r2SCAN with spin–orbit coupling run on CoPd5As (P4/mmm, no. 123) finished: Co orbital moment for magnetization along the c axis = 0.091 μB, orbital moment of Co for a-axis magnetisation = 0.076 μB
r2SCAN with spin–orbit coupling run on Fe3Co4Ga (P4/mmm, no. 123) finished: Co orbital moment for magnetization along the c axis = 0.051 μB, orbital moment of Co for a-axis magnetisation = 0.050 μB
r2SCAN with spin–orbit coupling run on B2 FeCo (Pm-3m) finished: orbital moment of Fe for a-axis magnetisation = 0.045 μB, orbital moment of Co for a-axis magnetisation = 0.060 μB
r2SCAN with spin–orbit coupling run on TiMnCo2Ir2In2 (P-4m2, no. 115) finished: Ti orbital moment for magnetization along the c axis = -0.001 μB, orbital moment of Ti for a-axis magnetisation = -0.008 μB
r2SCAN with spin–orbit coupling run on InVF3 (C2/m, no. 12) finished: m_orb(V) for M ∥ b = -0.025 μB
r2SCAN with spin–orbit coupling run on Fe5NiRh6 (Cmmm, no. 65) finished: m_orb(Ni) for M ∥ b = 0.080 μB, Ni orbital moment for magnetization along the c axis = 0.085 μB
r2SCAN with spin–orbit coupling run on 2H-VSe2 (P63/mmc) finished: V orbital moment for magnetization along the c axis = -0.009 μB, Se orbital moment for magnetization along the c axis = 0.002 μB, orbital moment of V for a-axis magnetisation = 0.004 μB, orbital moment of Se for a-axis magnetisation = 0.003 μB
r2SCAN with spin–orbit coupling run on NbCoRuGa (F-43m, no. 216) finished: Co orbital moment for magnetization along the c axis = 0.048 μB, orbital moment of Co for a-axis magnetisation = 0.044 μB
r2SCAN with spin–orbit coupling run on Mg2Co2Al (Immm) finished: Co orbital moment for magnetization along the c axis = 0.064 μB, m_orb(Co) for M ∥ b = 0.047 μB
r2SCAN with spin–orbit coupling run on Ruddlesden-Popper Sr3Cr2O7 finished: Cr orbital moment for magnetization along the c axis = -0.023 μB, Cr orbital moment for magnetization along [110] = -0.033 μB
r2SCAN with spin–orbit coupling run on Sc2Co2Si (Immm, no. 71) finished: m_orb(Co) for M ∥ b = 0.048 μB
r2SCAN with spin–orbit coupling run on VNi5Ga4 (P4/mmm, no. 123) finished: V orbital moment for magnetization along the c axis = -0.003 μB, orbital moment of V for a-axis magnetisation = -0.004 μB